First-principles data

| formula | symmetry | theory | result |
|---|---|---|---|
| IrSbSe | Pca21 | r2SCAN meta-GGA | electron DOS effective mass 0.68 m0; effective density of states at the conduction band edge at 300 K 1.4e+19 cm^-3; energy separation to the next conduction band 0.45 eV; hole effective mass mp* 0.50 m0; hole density-of-states effective mass 1.7 m0; valence band effective density of states Nv at 300 K 5.7e+19 cm^-3 |
| Au3GeP7 | P21/m | r2SCAN meta-GGA | Vzz(Ge) -3.79 ×10²¹ V/m²; EFG asymmetry parameter η at the Ge site 0.73; unsigned quadrupole coupling constant (QCC) of Ge 18.0 MHz; highest-frequency Ge NQR line 2.86 MHz |
| Ti6C2N | P42/mnm | r2SCAN meta-GGA | ε2 at 0.5 eV excluding the intraband (Drude) term 16; ε2 at 0.75 eV excluding the intraband (Drude) term 22; ε2 at 1 eV excluding the intraband (Drude) term 22; ε2 at 1.25 eV excluding the intraband (Drude) term 21; ε2 at 1.5 eV excluding the intraband (Drude) term 17; ε2 at 2 eV excluding the intraband (Drude) term 14 |
| Zn2NiMgSr | Imm2 | r2SCAN meta-GGA | unscreened free-carrier plasma energy ħω_p 5.15 eV; minimum unscreened plasma energy over polarizations 4.67 eV; lowest plasmon energy ħω_pl 11.14 eV; plasmonic figure of merit −ε′/ε″ at 633 nm 0.77; fraction of incident sunlight absorbed by an opaque specimen 27 %; luminous transmittance T_lum for a 10 nm thin film 30 % |